Crystal & Space group & Case & Theory & Remark & Result \\
\hline
Hf$_{6}$NiGa$_{2}$ & P-62m & temperature: 300 & PET-MAD, anharmonic (SCPH), at 300 K, on a structure that the potential relaxed and DFT didn't & - & equilibrium volume at 300 K (SCPH, MLIP) 19.29 Å³/atom; vibrational entropy at 300 K from SCPH with a machine-learning potential 355.5 J/(mol K) \\
Sc4CoGa12 & Im-3m & - & r²SCAN & - & E$_{hull}$ 15 meV atom⁻¹; cohesive energy per atom 3.74 eV/atom; density of states at the Fermi level 0.25 per eV per atom; Sommerfeld constant without mass enhancement 10.0 mJ/(mol K²); ρ 6.39 g cm⁻³ \\
Nb$_{4}$Al$_{3}$ & P6/mmm & - & r²SCAN & - & E$_{hull}$ 41 meV atom⁻¹; cohesive energy per atom 5.55 eV/atom; density of states at the Fermi level 0.84 per eV per atom; Sommerfeld constant without mass enhancement 13.86 mJ/(mol K²); ρ 6.41 g cm⁻³ \\
MgVN$_{2}$ & R-3m & - & PBEsol+DMFT & - & γ$_{el}$ 9.280 mJ/(mol K²) \\
Zr$_{4}$AuGa & P4/mcc & - & r²SCAN & - & E$_{hull}$ 41 meV atom⁻¹; cohesive energy per atom 5.29 eV/atom; density of states at the Fermi level 1.12 per eV per atom; Sommerfeld constant without mass enhancement 15.78 mJ/(mol K²); ρ 8.41 g cm⁻³; formation energy per atom including spin-orbit coupling -0.479 eV/atom \\
Ni$_{2}$RhSe$_{6}$ & C2/m & - & r²SCAN+rVV10 & - & E$_{hull}$ 16 meV atom⁻¹; cohesive energy per atom 3.93 eV/atom; density of states at the Fermi level 0.24 per eV per atom; Sommerfeld constant without mass enhancement 5.13 mJ/(mol K²); ρ 6.91 g cm⁻³ \\
ScZr$_{4}$TiPb$_{4}$ & P4/m & - & PBEsol+DMFT & - & γ$_{el}$ 31.45 mJ/(mol K²) \\
Nb$_{4}$VCrC$_{2}$N$_{4}$ & Cm & +1.5% biaxial strain in the (100) plane & PBEsol+DMFT & - & γ$_{el}$ 14.92 mJ/(mol K²) \\
Y$_{8}$Ni & P-62m & - & PBEsol+DMFT & - & γ$_{el}$ 33.165 mJ/(mol K²) \\
Mg$_{3}$Ni$_{6}$Si$_{2}$ & Im-3m & - & r²SCAN & - & E$_{hull}$ 63 meV atom⁻¹; cohesive energy per atom 4.24 eV/atom; density of states at the Fermi level 0.46 per eV per atom; Sommerfeld constant without mass enhancement 11.9 mJ/(mol K²); ρ 5.45 g cm⁻³ \\
titanium(IV) selenide (TiSe2) & Pnma & - & PBEsol+DMFT & - & γ$_{el}$ 0.906 mJ/(mol K²) \\
Ag7ZnF12 & R-3 & - & r²SCAN & - & E$_{hull}$ 94 meV atom⁻¹; cohesive energy per atom 2.97 eV/atom; density of states at the Fermi level 0.29 per eV per atom; Sommerfeld constant without mass enhancement 13.6 mJ/(mol K²); ρ 4.28 g cm⁻³ \\
ZrTi2N4 & Cmcm & - & r²SCAN & - & E$_{hull}$ 12 meV atom⁻¹; cohesive energy per atom 6.62 eV/atom; density of states at the Fermi level 0.06 per eV per atom; Sommerfeld constant without mass enhancement 0.98 mJ/(mol K²); ρ 5.56 g cm⁻³ \\
Ta$_{2}$Ru$_{4}$ZnSn & I4$_{1}$/amd & element: Sn & harmonic phonons in HSE06 (as a correction to r²SCAN's) & - & upper-to-lower edge frequency ratio of the lowest phonon band gap (HSE06, 1 if no gap) 1; zero-point vibrational energy calculated with HSE06 33.8 meV atom⁻¹; phonon entropy at 298 K calculated with the HSE06 hybrid functional 241.6 J/(mol K); HSE06 harmonic constant-volume heat capacity C$_{V}$ at 298 K 186.4 J/(mol K); tin phonon band centre (HSE06 hybrid functional) 182 cm^-1; HSE06 mean force constant of Sn 251 N/m \\
BaPdSbO6 & P312 & - & r²SCAN & - & E$_{hull}$ 103 meV atom⁻¹; cohesive energy per atom 4.34 eV/atom; density of states at the Fermi level 0.45 per eV per atom; Sommerfeld constant without mass enhancement 9.54 mJ/(mol K²); ρ 5.49 g cm⁻³; formation energy per atom including spin-orbit coupling -1.476 eV/atom \\
Sc$_{3}$PdSi$_{3}$ & C2/m & - & r²SCAN & - & E$_{hull}$ 14 meV atom⁻¹; cohesive energy per atom 5.25 eV/atom; density of states at the Fermi level 0.40 per eV per atom; Sommerfeld constant without mass enhancement 6.58 mJ/(mol K²); ρ 4.41 g cm⁻³ \\
ordered Mg$_{0.5}$Cd$_{0.5}$Te & Pmc2$_{1}$ & - & r²SCAN+rVV10 & - & 50 K vibrational entropy 17.6 J/(mol K); 100 K vibrational entropy 38.2 J/(mol K); 200 K vibrational entropy 67.0 J/(mol K); 298 K vibrational entropy 85.6 J/(mol K); 600 K vibrational entropy 119.6 J/(mol K); 1000 K vibrational entropy 145.0 J/(mol K) \\
Cu$_{3}$AsSe$_{2}$S$_{2}$ & C2 & - & r²SCAN & - & isochoric molar heat capacity at 50 K 64.0 J/(mol K); isochoric molar heat capacity at 100 K 125.6 J/(mol K); isochoric molar heat capacity at 200 K 173.6 J/(mol K); isochoric molar heat capacity at 298 K 186.4 J/(mol K); isochoric molar heat capacity at 600 K 196.0 J/(mol K); isochoric molar heat capacity at 1000 K 198.4 J/(mol K) \\
Ag$_{2}$ZnSnTe$_{4}$ & I-42m & - & r²SCAN+rVV10 & - & 50 K vibrational entropy 81.6 J/(mol K); 100 K vibrational entropy 173.6 J/(mol K); 200 K vibrational entropy 296.0 J/(mol K); 298 K vibrational entropy 372.8 J/(mol K); 600 K vibrational entropy 510.4 J/(mol K); 1000 K vibrational entropy 611.2 J/(mol K) \\
uranium nitride chloride (UNCl) & C2/m & - & r²SCAN+rVV10 & - & E$_{hull}$ 41 meV atom⁻¹; cohesive energy per atom 6.07 eV/atom; density of states at the Fermi level 0.76 per eV per atom; Sommerfeld constant without mass enhancement 5.40 mJ/(mol K²); ρ 8.00 g cm⁻³; formation energy per atom including spin-orbit coupling -2.056 eV/atom \\
LaHfSbO$_{6}$ & P312 & - & r²SCAN, harmonic, at constant volume & - & harmonic vibrational heat capacity at 298 K calculated with r2SCAN 172.8 J/(mol K) \\
a-Fe$_{0.63}$Ni$_{0.23}$Hf$_{0.14}$ & - & - & r²SCAN & a learned potential made the glass & lattice vibrational entropy at 300 K 3.85 k_B per atom; ZPVE 33.6 meV atom⁻¹ \\
La$_{2}$Pd$_{3}$CuGa$_{4}$ & P-4m2 & -2.4% uniaxial strain along [100] & PBEsol+DMFT & - & γ$_{el}$ 16.08 mJ/(mol K²) \\
CoZn$_{6}$Pd & P4/mmm & - & PBEsol+DMFT & - & γ$_{el}$ 12.080 mJ/(mol K²) \\
La2NiIrB2N2 & P-4m2 & - & r²SCAN & - & E$_{hull}$ 0.0 meV atom⁻¹; cohesive energy per atom 6.38 eV/atom; density of states at the Fermi level 0.26 per eV per atom; Sommerfeld constant without mass enhancement 4.96 mJ/(mol K²); ρ 8.88 g cm⁻³; formation energy per atom including spin-orbit coupling -1.176 eV/atom \\
PtAu$_{3}$ & P-6m2 & - & r²SCAN & - & E$_{hull}$ 26 meV atom⁻¹; cohesive energy per atom 3.96 eV/atom; density of states at the Fermi level 0.37 per eV per atom; Sommerfeld constant without mass enhancement 3.52 mJ/(mol K²); ρ 19.27 g cm⁻³; formation energy per atom including spin-orbit coupling 0.023 eV/atom \\
paramontroseite vanadium(IV) oxide (VO2) & - & +2% uniaxial strain along [001], other dimensions held & PBEsol+DMFT & - & γ$_{el}$ 28.665 mJ/(mol K²) \\
DyCuSn & P6$_{3}$/mmc & - & r²SCAN & 4f levels left out & E$_{hull}$ 52 meV atom⁻¹; density of states at the Fermi level 0.27 per eV per atom; Sommerfeld constant without mass enhancement 1.95 mJ/(mol K²); ρ 8.83 g cm⁻³; formation energy per atom including spin-orbit coupling -0.628 eV/atom \\
Ir$_{2}$NiSi$_{2}$ & P3m1 & - & PBEsol+DMFT & - & γ$_{el}$ 10.690 mJ/(mol K²) \\
Sr2Pd3Bi & R-3m & - & r²SCAN & - & E$_{hull}$ 96 meV atom⁻¹; cohesive energy per atom 3.68 eV/atom; density of states at the Fermi level 0.35 per eV per atom; Sommerfeld constant without mass enhancement 4.92 mJ/(mol K²); ρ 8.52 g cm⁻³; formation energy per atom including spin-orbit coupling -0.624 eV/atom \\
Li$_{4}$PbSnO$_{6}$ & C2 & - & r²SCAN & - & isochoric molar heat capacity at 50 K 35 J/(mol K); isochoric molar heat capacity at 100 K 98 J/(mol K); isochoric molar heat capacity at 200 K 194 J/(mol K); isochoric molar heat capacity at 298 K 240 J/(mol K); isochoric molar heat capacity at 600 K 282 J/(mol K); isochoric molar heat capacity at 1000 K 293 J/(mol K) \\
La$_{2}$CoGa & Cmcm & - & r²SCAN & - & E$_{hull}$ 139 meV atom⁻¹; cohesive energy per atom 4.10 eV/atom; density of states at the Fermi level 0.65 per eV per atom; Sommerfeld constant without mass enhancement 6.08 mJ/(mol K²); ρ 6.78 g cm⁻³ \\